Simulation summary

## Au8InSn2 (C2/m), -2.25% biaxial strain in the (001) plane, other dimensions held
HISS results
average DOS within approximately ±0.4 eV of the Fermi level: 0.238 states/eV per atom

## Mo solute in Ti
r2SCAN results
concentration coefficient of the stacking fault energy (SFE): -16.940 mJ/m² per at.%
stacking fault energy (SFE) of the pure host: 349.498 mJ/m²
volume change per dissolved impurity atom: -2.280 Å³

## Al2CS (I-42d), Er on Al's site, in the growth that favours it most
r²SCAN with HSE06 band edges results
defect formation energy ΔH_D,q (q = +2, E_F = E_V): 1.64 eV
defect formation energy ΔH_D,q (q = +1, E_F = E_V): 1.83 eV
defect formation energy ΔH_D,q (q = 0, E_F = E_V): 2.71 eV

## Ni6CoFe2Y3 (R-3m)
r²SCAN + SOC results
Fe orbital magnetic moment (spin quantization axis along c): 0.052 μ_B
Co orbital magnetic moment (spin quantization axis along c): 0.082 μ_B
Ni orbital magnetic moment (spin quantization axis along c): 0.029 μ_B
Fe orbital moment for magnetization along the a axis: 0.044 μ_B
Co orbital moment for magnetization along the a axis: 0.085 μ_B
Ni orbital moment for magnetization along the a axis: 0.029 μ_B

## tetragonal copper chromite (I41/amd)
r²SCAN+U results
remark: without scattering by spins
lattice thermal conductivity along the a axis at room temperature from the Boltzmann transport equation with r2SCAN+U: 6.95 W m-1 K-1
r2SCAN+U phonon thermal conductivity in the b direction at room temperature from the Boltzmann transport equation: 6.95 W m-1 K-1
κ_L along c at room temperature (r2SCAN+U, phonon BTE): 6.02 W m-1 K-1
r2SCAN+U Boltzmann-transport lattice thermal conductivity κ_l along the highest-κ direction at room temperature: 6.95 W m-1 K-1
average lattice thermal conductivity of the isotopically pure crystal at room temperature (BTE, r2SCAN+U): 6.67 W m-1 K-1

## wurtzite AlN (P63mc), Ca on Al's site next to a vacancy of N
HSE06 results
(1-/2-) defect level above the top of the valence band: 5.23 eV
(1-/2-) defect level below the bottom of the conduction band: 0.37 eV

## CuMoTi2 (P4/mmm)
r2SCAN results
optical dielectric constant (real part, 633 nm): 5.6
imaginary dielectric function ε_2(633 nm): 27

## In5PdCo4 (P4/mmm)
r2SCAN results
palladium electric field gradient (V_zz): -1.15 ×10²¹ V/m²
quadrupole asymmetry parameter for palladium: 0.77
Pd quadrupolar coupling magnitude: 18.4 MHz
max. NQR freq. (Pd): 5.05 MHz

## Pt8Mg2As (P4/mmm)
r2SCAN results
magnesium electric field gradient (V_zz): 0.01 ×10²¹ V/m²
arsenic electric field gradient (V_zz): 3.62 ×10²¹ V/m²
quadrupole asymmetry parameter for arsenic: 0.00
As quadrupolar coupling magnitude: 27.2 MHz
max. NQR freq. (As): 13.6 MHz

## HgCd7SeTe7 (Pmm2)
r2SCAN results
average electron effective mass: 0.07 mₑ

## TmRbP4O12 (P21/c), substitutional Ba on the Rb site, at the defect's most favorable μ limit
r²SCAN with HSE06 band edges results
defect formation energy ΔH_D,q (q = +1, E_F = E_V): -3.08 eV
defect formation energy ΔH_D,q (q = 0, E_F = E_V): 3.32 eV
defect formation energy ΔH_D,q (q = -1, E_F = E_V): 8.29 eV

## Ta2NiGe (P-1)
r2SCAN results
B_0: 215 GPa